First-principles data

| crystal | symmetry | theory | result |
|---|---|---|---|
| LiCaMgPTe | P3m1 | r2SCAN meta-GGA | volume of the unit cell 118.2 Å³; number of formula units Z 1; volume per atom 23.64 Å³ |
| La2ScAg | P4mm | SCAN | conventional cell volume 114.6 Å³; number of atoms in the cell 4 |
| NaNbO3 (sodium niobate) | R3m, no. 160 | PET-OMat-S (machine-learned potential) | unit cell volume (hexagonal axes) 196.2 Å³; number of atoms in the cell 15; volume per atom 13.08 Å³ |
| NiCu2Sn4 | R-3m, no. 166 | PET-OMat-S (machine-learned potential) | unit cell volume (hexagonal axes, Z = 3) 418.7 Å³ |